First-principles data

crystal, space group, case, method, result, experiment
Bi2 O2 Se1, I4/mmm, -, PBEsol, magnetic moment 0.00 μB per atom, -
Ba2 Bi1 O6 Sb1, R-3, -0.8% equibiaxial strain in (10-10), LDA, computed smallest direct gap 2.686 eV, -
Mg2SnSiN4, I-4, -1.6% uniaxial strain along [001], PBE, static dielectric constant 9.8, -
fluorite CdF2, Fm-3m, -, PBE, density 6.07 g/cm³; energy above competing phases -1133 meV/atom; cohesive energy 3.20 eV/atom, "density = 6.33 g/cm³ (298 K), cohesive energy = 3.322 eV per atom"
Rb3 Si1 Te4, Cmcm, -, r2SCAN+rVV10, density 3.90 g/cm³; cohesive energy 2.93 eV/atom; states at Fermi level 0.79 per eV per atom, -
CsCu3Se2, P-3m1, compare: mixture, RPBE, volume in RPBE 34.01 Å³ per atom; formation energy in RPBE -0.488 eV per atom, -
cubic Rb2S, -, at 6 GPa, PBEsol, electron effective mass 0.33 electron masses, -
hexagonal diamond Si, P63/mmc, +2.4% biaxial strain in the (0001) plane, r2SCAN, lowest optical phonon at the zone centre (negative if imaginary) 109.6 cm⁻¹, -